Simulation summary

## monoclinic Ag1 Br6 Na5 [C2/m]
r2SCAN+rVV10 results
nearest neighbours (Ag–Br): 2.90 Å
nearest neighbours (Na–Br): 2.93 Å

## Co2Si [Pnma]
DFT-r2SCAN results
interband ε2 (0.5 eV): 51
interband ε2 (0.75 eV): 54
interband ε2 (1 eV): 43
interband ε2 (1.25 eV): 31
interband ε2 (1.5 eV): 28
interband ε2 (2 eV): 23

## orthorhombic Ga2 Rh1 Sc1 [Cmcm]
DFT-r2SCAN results
elastic constant (C11): 205 GPa
elastic constant (C12): 90.8 GPa
elastic constant (C13): 113 GPa
elastic constant (C22): 188 GPa
elastic constant (C23): 96.1 GPa
elastic constant (C33): 143 GPa

## MgZr6In [Pm-3]
DFT-r2SCAN results
field gradient Vzz (Mg): 0.00 ×10²¹ V/m²
field gradient Vzz (Zr): 10.3 ×10²¹ V/m²
field gradient's asymmetry (Zr): 0.12
quadrupole coupling size (Zr): 44.0 MHz
highest NQR line (Zr): 13.2 MHz
field gradient Vzz (In): 0.00 ×10²¹ V/m²

## BeTe [F-43m]
DFT-r2SCAN results
strongest Raman line: 456 cm-1
strongest Raman line percent of area: 100
strongest Raman line efficiency: 730 ×10⁻⁹ per cm per sr
total Raman efficiency: 730 ×10⁻⁹ per cm per sr
mean electronic permittivity: 6.88
measured: electronic permittivity 7 (zinc blende, 298 K, infrared reflection)

## orthorhombic Au1 La1 Sr1 Te3 [Pnma]
r2SCAN+rVV10 results
remark: without LO-TO splitting
highest zone-center phonon: 160 cm⁻¹

## rhombohedral Cr1 Mn2 Te6 V1 [R3]
r2SCAN+rVV10 results
states at Fermi level with spin-orbit coupling: 0.34 per eV per atom

## Ag2GeSeS2 [Cmc21]
DFT-r2SCAN results
r2SCAN gap without the coupling: 0.80 eV